Simulation summary

Ba2RhPt [R3m] by r²SCAN+rVV10 → magnetisation 0.050 T, spin polarisation at Fermi level 42 %
BaCuCo2Cl8 [P-1, #2] by r²SCAN+U+rVV10 → magnetisation 0.21 T
LaMgCo [P-1, #2] by r2SCAN → magnetisation 0.18 T, spin polarisation at Fermi level 6 %
Eu3BN3 [P4/mmm, #123] by r2SCAN → magnetisation 2.20 T, spin polarisation at Fermi level 98 %
Ni8In2As [P4/mmm, #123] by r2SCAN → magnetisation 0.044 T, spin polarisation at Fermi level -61 %
MgV3O4F4 [Pm, #6] by r²SCAN+U → magnetisation 0.42 T
Fr2Np2S5 [Cmce, #64] by r²SCAN+rVV10 → magnetisation 0.28 T
MgInNpCl6 [P-31c, #163] by r²SCAN+rVV10 → magnetisation 0.17 T
Ba2AuN2 [C2/c] by r2SCAN → magnetisation 0.030 T, spin polarisation at Fermi level -30 %
Na2LiNpO4 [P2/m, #10] by r²SCAN+U → magnetisation 0.23 T
CeHg4Pb [P6/mmm, #191] by r2SCAN → magnetisation 0.093 T
TlPb2NpCl8 [Pmmm, #47] by r²SCAN+rVV10 → magnetisation 0.14 T